Simulation summary

r2SCAN+rVV10 predicts that Rb₃Li₂NpCl₉ [P-3m1] has a net magnetic moment μ of 0.20 Bohr magnetons per atom.